First-principles data

When Zn3Ni4Sb2O12 (C2/c) is calculated with r2SCAN+U, the energy above hull is 0.0 meV/atom, the density is 6.19 g/cm³ and the formation energy with spin-orbit coupling is -1.547 eV/atom.
We ran r2SCAN+rVV10 on hexagonal CeOBr$_2$ (P6$_3$/mmc, no. 194) and found that its energy above hull is 5 meV/atom, its cohesive energy is 5.07 eV/atom and its density is 5.59 g/cm³.
When LiSn2As3 (Cc) is calculated with r2SCAN+rVV10, the energy above hull is 4 meV/atom, the cohesive energy is 3.21 eV/atom, the density is 4.91 g/cm³ and the formation energy with spin-orbit coupling is -0.256 eV/atom.
When orthorhombic VOF (Pmn2$_1$, no. 31) is calculated with r2SCAN+U, the energy above hull is 8 meV/atom and the density is 4.33 g/cm³. When VOF (rutile, P42/mnm) is measured, the density is 4.41 g/cm³ (X-ray density, X-ray cell).
We ran DFT-r2SCAN on monoclinic CuNpO$_4$ (P2$_1$/c, no. 14) and found that its energy above hull is 0.0 meV/atom, its cohesive energy is 5.51 eV/atom, its density is 7.85 g/cm³ and its formation energy with spin-orbit coupling is -2.283 eV/atom.
When C12H10Br2N2 (P21/c) is calculated with r2SCAN+rVV10, the energy above hull is 289 meV/atom, the cohesive energy is 4.95 eV/atom and the density is 2.03 g/cm³.
We ran r2SCAN+U on LiNpO2(PO4) (P-1) and found that its energy above hull is 0.0 meV/atom and its density is 5.13 g/cm³.
When CaY2Se4 (P2/m) is calculated with r2SCAN+rVV10, the energy above hull is 17 meV/atom, the cohesive energy is 5.32 eV/atom and the density is 4.53 g/cm³. In experiments on CaY2Se4 (Yb3Se4 type), the density is 4.47 g/cm³ (X-ray).
We ran r2SCAN+rVV10 on rhombohedral CsYIn$_2$I$_6$ (R3, no. 146) and found that its energy above hull is 72 meV/atom, its cohesive energy is 3.07 eV/atom, its density is 4.25 g/cm³ and its formation energy with spin-orbit coupling is -1.144 eV/atom.
We ran DFT-r2SCAN on triclinic Sr$_2$Ru$_3$O$_{10}$ (P$\bar{1}$, no. 2) and found that its energy above hull is 47 meV/atom, its cohesive energy is 5.07 eV/atom and its density is 5.75 g/cm³.
We ran r2SCAN+U+rVV10 on Mg2CoCl6 (P-31m) and found that its energy above hull is 2 meV/atom and its density is 2.73 g/cm³.
When tetragonal Na$_2$BaOTe (P4/mmm, no. 123) is calculated with r2SCAN+rVV10, the energy above hull is 50 meV/atom, the cohesive energy is 3.71 eV/atom, the density is 4.39 g/cm³ and the formation energy with spin-orbit coupling is -1.742 eV/atom.
We ran DFT-r2SCAN on monoclinic Tm$_2$Te$_4$O$_{11}$ (C2/c, no. 15) (remark: 4f levels left out) and found that its energy above hull is 0.0 meV/atom, its density is 7.08 g/cm³ and its formation energy with spin-orbit coupling is -2.007 eV/atom.
We ran DFT-r2SCAN on triclinic Li$_2$Ag$_4$P$_6$O$_{18}$·2H$_2$O (P$\bar{1}$, no. 2) and found that its energy above hull is 15 meV/atom, its cohesive energy is 4.61 eV/atom and its density is 3.68 g/cm³.
We ran r2SCAN+rVV10 on monoclinic Ca$_4$Mg[B$_4$O$_6$(OH)$_6$](CO$_3$)$_2$ (C2/m, no. 12) and found that its energy above hull is 32 meV/atom, its cohesive energy is 5.67 eV/atom and its density is 2.82 g/cm³. In experiments on it, the density is 2.79 g/cm³ (borcarite, calculated from cell, X-ray).
When tetragonal ReIn$_2$H$_5$ (I4mm, no. 107) is calculated with r2SCAN+rVV10, the energy above hull is 45 meV/atom, the cohesive energy is 3.08 eV/atom, the density is 6.53 g/cm³ and the formation energy with spin-orbit coupling is 0.052 eV/atom.
We ran r2SCAN+rVV10 on cubic Cs$_2$CdGeCl$_6$ (Fm$\bar{3}$m, no. 225) and found that its energy above hull is 16 meV/atom, its cohesive energy is 3.20 eV/atom and its density is 3.84 g/cm³.
We ran DFT-r2SCAN on monoclinic Cs$_2$LiCr(CN)$_6$ (P2$_1$/c, no. 14) and found that its energy above hull is 160 meV/atom, its cohesive energy is 5.30 eV/atom and its density is 2.61 g/cm³.
When monoclinic C$_9$H$_{16}$N$_2$O$_7$S (P2$_1$, no. 4) is calculated with r2SCAN+rVV10, the energy above hull is 209 meV/atom, the cohesive energy is 4.46 eV/atom and the density is 1.49 g/cm³.
When tetragonal CsAc$_2$PtO$_5$ (P4/mbm, no. 127) is calculated with DFT-r2SCAN, the energy above hull is 28 meV/atom, the cohesive energy is 5.53 eV/atom, the density is 9.02 g/cm³ and the formation energy with spin-orbit coupling is -2.473 eV/atom.
When triclinic CuSeF$_6$ (P$\bar{1}$, no. 2) is calculated with DFT-r2SCAN, the energy above hull is 142 meV/atom, the cohesive energy is 3.13 eV/atom and the density is 4.12 g/cm³.
We ran DFT-r2SCAN on rhombohedral Ba$_4$PoO$_6$ (R$\bar{3}$c, no. 167) and found that its energy above hull is 8 meV/atom, its cohesive energy is 4.88 eV/atom, its density is 6.69 g/cm³ and its formation energy with spin-orbit coupling is -2.336 eV/atom.
We ran r2SCAN+U+rVV10 on monoclinic SrMn$_5$Cl$_{12}$ (C2/m, no. 12) and found that its energy above hull is 36 meV/atom and its density is 3.02 g/cm³.
When triclinic C$_{17}$H$_8$Fe$_2$O$_5$ (P$\bar{1}$, no. 2) is calculated with r2SCAN+rVV10, the energy above hull is 314 meV/atom, the cohesive energy is 5.63 eV/atom and the density is 1.93 g/cm³.
When monoclinic Cu$_6$Zn$_3$Sn$_3$Se$_4$S$_8$ (Cm, no. 8) is calculated with DFT-r2SCAN, the energy above hull is 18 meV/atom, the cohesive energy is 3.50 eV/atom, the density is 5.00 g/cm³ and the formation energy with spin-orbit coupling is -0.531 eV/atom.
When orthorhombic CsLa$_2$AgSe$_4$ (Cmcm, no. 63) is calculated with r2SCAN+rVV10, the energy above hull is 0.0 meV/atom, the cohesive energy is 4.73 eV/atom and the density is 5.57 g/cm³.
We ran r2SCAN+rVV10 on trigonal CsKNaBi (P$\bar{3}$m1, no. 164) and found that its energy above hull is 9 meV/atom, its cohesive energy is 1.87 eV/atom, its density is 3.94 g/cm³ and its formation energy with spin-orbit coupling is -0.521 eV/atom.
We ran r2SCAN+rVV10 on triclinic CsBiCuBr$_6$ (P1, no. 1) and found that its energy above hull is 53 meV/atom, its cohesive energy is 2.76 eV/atom, its density is 4.90 g/cm³ and its formation energy with spin-orbit coupling is -0.907 eV/atom.
When monoclinic Li$_4$Ca$_3$Ge$_2$N$_6$ (C2/m, no. 12) is calculated with DFT-r2SCAN, the energy above hull is 0.0 meV/atom, the cohesive energy is 4.07 eV/atom and the density is 3.53 g/cm³.
When monoclinic RbAlThTe$_4$ (P2$_1$/m, no. 11) is calculated with r2SCAN+rVV10, the energy above hull is 30 meV/atom, the cohesive energy is 4.12 eV/atom, the density is 5.59 g/cm³ and the formation energy with spin-orbit coupling is -1.125 eV/atom.
When orthorhombic VS (Cmcm, no. 63) is calculated with DFT-r2SCAN, the energy above hull is 0.0 meV/atom, the cohesive energy is 5.13 eV/atom and the density is 4.40 g/cm³. Experiment gives VS (phase not stated) a density of 4.89 g/cm³ (specific gravity).
When triclinic Pd$_3$(AsO$_4$)$_2$ (P$\bar{1}$, no. 2) is calculated with DFT-r2SCAN, the energy above hull is 72 meV/atom, the cohesive energy is 4.00 eV/atom and the density is 5.36 g/cm³.